Computed values

- ZnRh2O4 spinel, temperature: 300: DFT-r2SCAN largest eigenvalue of κ_lat (r2SCAN, phonon BTE, T = 300 K) 52.60 W/(m·K), average lattice thermal conductivity κL at 300 K without isotope scattering (Boltzmann transport equation, r2SCAN) 54.79 W/(m·K), relative weight of four-phonon processes in the scattering of heat-conducting phonons at 300 K (r2SCAN Boltzmann transport) 6 %, r2SCAN BTE mean free path Λ50 at 50% thermal conductivity accumulation at 300 K 182.5 nm
- LiTcN2 (space group #194), temperature: 300: DFT-r2SCAN largest eigenvalue of κ_lat (r2SCAN, phonon BTE, T = 300 K) 75.37 W/(m·K), lowest directional κL at 300 K (r2SCAN) 15.97 W/(m·K), κL,max/κL,min (r2SCAN, 300 K) 4.7, average lattice thermal conductivity κL at 300 K without isotope scattering (Boltzmann transport equation, r2SCAN) 56.51 W/(m·K), mean fractional phonon linewidth ⟨Γ/ω⟩ at T = 300 K from r²SCAN 0.9 %, Wigner coherence term as a fraction of the total lattice thermal conductivity at 300 K (r2SCAN, Boltzmann transport) 0.0 %